According to r2SCAN+rVV10, AlCdSbSe (R3m) (evaluated at temperature T = 300 K) has a cubic anharmonic force as a percentage of the harmonic force at classical thermal displacements of 19, a Γ_4ph as a percentage of Γ_total for heat-carrying phonons of 20 and a coherence contribution to lattice thermal conductivity in percent of 1.
According to r2SCAN + SOC, CuAu-type InCuSe₂ (remark: The undoped crystal's own electrons and holes change the coefficient by 10 μV/K or more up to 10¹⁹ per cm³ at 300 K, up to 10²⁰ at 600 K and up to 10²⁰ at 900 K, and the second set's often at heavier doping and lower temperature too. Those values, of which some even have their sign reversed, hang on the gap, and on giving electrons and holes the same relaxation time. r2SCAN usually makes a gap too narrow) has an intrinsic a-axis thermopower at 300 K of -67 μV K⁻¹, an intrinsic a-axis thermopower at 600 K of -58 μV K⁻¹, an intrinsic a-axis thermopower at 900 K of -49 μV K⁻¹, a Seebeck tensor component S_cc at 300 K without doping of -75 μV K⁻¹, a Seebeck tensor component S_cc at 600 K without doping of -72 μV K⁻¹ and a Seebeck tensor component S_cc at 900 K without doping of -67 μV K⁻¹.
At the r2SCAN meta-GGA level, SmIr2Ge2 (P4/nmm) shows an electron–phonon coupling constant λ of 0.70, a partial λ of the lowest three phonon branches relative to λ_tot of 42 %, a T_c (superconducting, no 4f moments) of 2.7 K, a superconducting critical temperature T_c in anisotropic theory with 4f magnetism ignored of 3.0 K, a McMillan estimate of T_c with the 4f electrons treated as non-magnetic of 3.1 K and a critical temperature T_c from the Allen–Dynes formula with the 4f electrons treated as nonmagnetic of 3.2 K.
According to r2SCAN+rVV10, Pu₃ScTl₄S₈ (R3̄m) has a hole effective mass in the ab plane of 23 m_0.
According to r2SCAN meta-GGA, Sn₂In₂AuSb (P2/c) (periodic 2/2 multilayer) has a formation energy per atom of -0.02 eV/atom.
At the r2SCAN meta-GGA level, ZrHf₂ScP₄ (P2/m) shows an electronic density of states at the Fermi level N(E_F) of 0.38 per eV per atom.
According to r2SCAN meta-GGA, ordered Hf₀.₂Zr₀.₈ (Imma) has a formation energy per atom of 0.04 eV/atom.
At the r2SCAN+rVV10 with HSE06 band edges level, monolayer MoSi2N4 on W(100) (remark: this method failed a lab check: a barrier's change between two contacts, against spectra) shows an electron barrier height of -0.00516 eV and a hole barrier height of 2.38 eV.
At the HSE06 + SOC level, holes in Nb2O3 (C2/c) shows a thermoelectric power at 300 K and a carrier density of 1e+18 cm⁻³ of 1 μV K⁻¹, a thermoelectric power at 300 K and a carrier density of 1e+19 cm⁻³ of 1 μV K⁻¹, a thermoelectric power at 300 K and a carrier density of 1e+20 cm⁻³ of 1 μV K⁻¹ and a thermoelectric power at 300 K and a carrier density of 1e+21 cm⁻³ of -1 μV K⁻¹.
At the r2SCAN+U level, RaFe₂P₂O₈ (P2₁/c) shows a site magnetic moment (max.) of 3.42 μB, a magnetic polarization J of 0.00 T and an energetic preference for ferromagnetism over the lowest-lying alternative ordering of -3 meV per magnetic atom.
According to r2SCAN+rVV10, Pt₃PdS₈ (R3̄m) has a formation energy per atom of -0.39 eV/atom.
At the r2SCAN meta-GGA level, the Ta₂NSe(0001) surface (R3̄m) shows a surface formation energy of 0.05 J/m^2.
According to r2SCAN meta-GGA, SnZn₂BaGe (I4mm) has a maximum ρλ over the transport axes of 49.8 ×10⁻¹⁶ Ω m².
According to HSE06 hybrid DFT, TiS₂ (R3̄m) has an electronic contribution to the dielectric constant of 10.5, a refraction index of 3.24, a linear birefringence of 1.482, a below-gap reflectance of 0.279 and an electronic dipole polarizability of 11.5 Å³ per formula unit. In experiments on TiS2 (P-3m1), the electronic permittivity is 13.7 (in the basal plane, infrared reflectivity) and the refractive index is 3.79 (at 589 nm, only one index listed).
According to r2SCAN+rVV10, InAsO₃ (Pnma) has a computed VBM–CBM gap of 2.62 eV.
At the r2SCAN+rVV10 level, NiIn2Se4 (P1) (at 300 K) shows a median mean free path of heat carriers of 30 nm, a median v_g (heat carriers) of 1.8 km/s and a median heat-carrier lifetime of 15 ps.
At the r2SCAN shifted to the HSE06 gap level, AuKH₂F₈ (C2/m) shows a long-wavelength refractive index of 1.56, an electronic contribution to the dielectric constant of 2.44, a refractive index at 589 nm of 1.59, a zero-frequency electronic birefringence Δn(0) of 0.059, a 589 nm birefringence of 0.062 and an Abbe number V_d of 28.
At the r2SCAN meta-GGA level, Zn₂Sr (P6₃/mmc) shows an occupation n_3d per Zn atom of 10 and a normalized first moment of the occupied Zn 3d projected density of states about E_F of -7.27 eV.
At the r2SCAN meta-GGA level, Co3Zn5 (Cmmm) shows an avg. Im ε_inter for λ from 800 to 2500 nm of 20.
According to r2SCAN meta-GGA, VHfSi (P4/nmm) has an electron–phonon coupling constant λ of 0.19, a partial λ of the lowest three phonon branches relative to λ_tot of 20 %, a SC transition temperature (Tc) of 0.00 K, an anisotropic T_c of 0.00 K, a renormalized Sommerfeld coefficient γ_0(1 + λ_ep) of 3.1 mJ/(K² mol of formula units) and a total DOS at the Fermi level (both spins) of 0.37 per eV per atom.
According to r2SCAN+rVV10, BaKI₃ (Cmcm) has a formation energy per atom of -1.88 eV/atom.
At the MACE-MPA-0 (machine-learned potential) level, Lu4Ir2AgAuC2 (I4/mmm) (remark: without LO-TO splitting) shows a highest optical phonon frequency at Γ of 905 cm^-1.
According to r2SCAN meta-GGA, Hf₄InC₂Bi (P6̄m2) has a colour parameter L* of 77, a redness (a*) of -3, a CIE b* of 4 and a chroma in the CIE L*a*b* colour space of 5.
According to r2SCAN+rVV10, C₂H₈CaN₈O₆ (C2/c) has an electric field gradient V_zz at Ca of -1.35 ×10²¹ V/m², a Ca-site field-gradient asymmetry parameter of 0.25, a magnitude of C_Q(Ca) of 1.33 MHz, a highest ν_NQR(Ca) of 0.284 MHz, an electric field gradient V_zz at C of 1.48 ×10²¹ V/m² and a C-site field-gradient asymmetry parameter of 0.36.
At the DFT-LDA level, ordered Zr₀.₇₅Ti₀.₂₅Sb (P3m1) shows a DOS near E_F (about ±0.4 eV) of 0.575 states/eV per atom.
According to r2SCAN meta-GGA, the (100) surface of Mg3Au2Sn (P4/mmm) (ending in half a plane of Au2Sn over 3 Mg) has a work function Φ of 4.29 eV.
According to r2SCAN + SOC, mobile holes (h⁺) in Ga₂MgBa₂P₄ (C2/m) (remark: The undoped crystal's own electrons and holes change the coefficient by 10 μV/K or more up to 10¹⁹ per cm³ at 600 K and up to 10²⁰ at 900 K, and the second set's often at heavier doping and lower temperature too. Those values, of which some even have their sign reversed, hang on the gap, and on giving electrons and holes the same relaxation time. r2SCAN usually makes a gap too narrow. HSE06 gives these bands a gap of 0.91 eV) has a thermoelectric power at 300 K and a carrier density of 1e+18 cm⁻³ of 619 μV K⁻¹, a thermoelectric power at 300 K and a carrier density of 1e+19 cm⁻³ of 421 μV K⁻¹, a thermoelectric power at 300 K and a carrier density of 1e+20 cm⁻³ of 226 μV K⁻¹ and a thermoelectric power at 300 K and a carrier density of 1e+21 cm⁻³ of 59 μV K⁻¹.
At the r2SCAN meta-GGA level, NiMn₂Sr₃O₉ (P3̄m1) shows a magnetic moment of 0.45 Bohr magnetons per atom.
According to HSE06 + SOC, electrons in KYP2O7 (Cmcm) has a thermoelectric power at 600 K and a carrier density of 1e+18 cm⁻³ of -499 μV K⁻¹, a thermoelectric power at 600 K and a carrier density of 1e+19 cm⁻³ of -303 μV K⁻¹ and a thermoelectric power at 600 K and a carrier density of 1e+20 cm⁻³ of -129 μV K⁻¹.
According to r2SCAN meta-GGA, TaAgAu (P4/nmm) has a formation energy per atom of -0.10 eV/atom.
At the MS0 level, Bi₂Co₂VTi (P4̄m2) (remark: doubtful) shows a volume of 18.0 Å3/atom.
At the r2SCAN meta-GGA level, Co₄FeMn₃ (R3̄m) shows a bulk elastic modulus of 208 GPa.